At the DFT (PBE) level, Sc4O3S3 (R32, no. 155) shows a cell volume V (hexagonal axes, Z = 3) of 483.2 Å³. At the HSEsol level, C14 ScOs2 shows a cell volume V (Z = 4) of 192.8 Å³. At the DFT (r2SCAN) level, Zn3SSeTe (Cm) shows a conventional cell volume (12 atoms) of 280.9 Å³ and a volume per atom of 23.41 Å³. At the DFT (PBEsol) level, TaC (P3m1) shows a volume of the unit cell (6 atoms) of 82.82 Å³. At the BEEF-vdW level, rock-salt GaN shows a cell volume V (Z = 4) of 78.11 Å³. At the PET-OMAD-S (machine-learned potential) level, Ba2TiSnO6 (P4mm, no. 99) shows a volume of the unit cell of 134.3 Å³ and a number of formula units Z of 1. According to DFT (r2SCAN), ScPd2Al2 (C2/m, no. 12) has a cell volume V of 168.1 Å³ and a number of formula units Z of 2. According to DFT (r2SCAN), Hf5BN4 (I4/m, no. 87) has a cell volume V of 240.7 Å³, a number of formula units Z of 2 and a volume per atom of 12.04 Å³. According to DFT (PBEsol), Pb2TiSnO6 (I4mm, no. 107) has a unit cell volume of 258.7 Å³ and a number of atoms in the cell of 20. According to r²SCAN+rVV10, Cu2ZnSiSeS3 (P1, no. 1) has a cell volume V (8 atoms) of 147.6 Å³ and a volume per atom of 18.45 Å³. At the DFT (r2SCAN) level, ZrPt2Cu (Pmmn, no. 59) shows a unit-cell volume of 125.7 Å³, a number of atoms in the cell of 8 and a volume per atom of 15.71 Å³. At the DFT (r2SCAN) level, SnIrO4 (I41md) shows a cell volume V (24 atoms) of 274.1 Å³.